Calculated properties

[r²SCAN+rVV10] antifluorite Mg2Sn (Fm-3m): volume of the conventional unit cell = 306.4 Å³, number of atoms in the cell = 12
[PBE+D3(BJ)] Zn2AsI (No. 160): cell volume V (hexagonal axes, Z = 3) = 323.2 Å³